Calculated properties

cubic Hf1 Ni7 (Fm3̄m, No. 225) by r²SCAN → cell volume V (Z = 4) 371.8 Å³
rhombohedral La6 Nb1 O12 (R3̄, No. 148) by PBEsol → cell volume V (hexagonal axes, Z = 3) 893.2 Å³, volume per atom 15.67 Å³
tetragonal Eu2 O6 Sn1 Ti1 (P4/mmm, No. 123) by MACE-MPA-0 (machine-learned potential) → cell volume V (10 atoms) 130.5 Å³
hexagonal C2 Nb1 Ta1 (P6̄m2, No. 187) by PBE → cell volume V (8 atoms) 91.91 Å³
rhombohedral Co1 Ni3 Se6 (R3, No. 146) by r²SCAN → cell volume V (hexagonal axes) 517.2 Å³, number of formula units Z 3
tetragonal Al1 P2 Sc1 (P4/mmm, No. 123) by SevenNet-l3i5 (machine-learned potential) → cell volume V 70.57 Å³, number of atoms in the cell 4, volume per atom 17.64 Å³
CaAuZn2Si (I4mm) by PBEsol → cell volume V (Z = 2) 182.9 Å³
tetragonal Ba1 Ca1 F4 (P4/mmm, No. 123) by LDA → cell volume V 92.04 Å³, number of atoms in the cell 6, volume per atom 15.34 Å³
orthorhombic Bi2 Se3 (Pnma, No. 62) by SevenNet-0 (machine-learned potential) → cell volume V (20 atoms) 607.4 Å³, volume per atom 30.37 Å³
trigonal N26 Ta1 Ti24 (P3m1, No. 156) by r²SCAN → cell volume V (Z = 1) 486.0 Å³, volume per atom 9.530 Å³
hexagonal Ba1 Pd1 Sb1 (P6̄m2, No. 187) by r2SCAN+rVV10 → cell volume V (Z = 1) 88.95 Å³, volume per atom 29.65 Å³
HfZr2N3 (I4/mmm) by PBEsol → cell volume V (Z = 2) 139.8 Å³